Computed values

At the DFT-PBEsol level, ordered Ta0.8Nb0.2C (space group I4/m, tetragonal) shows a DOS near EF (about ±0.2 eV) of 0.321 states/eV per atom, a G_Hill of 222.8 GPa, an E_Hill of 548.7 GPa, an elastic stiffness constant C11 of 709.9 GPa, an elastic stiffness constant C12 of 169.1 GPa and an elastic stiffness constant C13 of 142.5 GPa.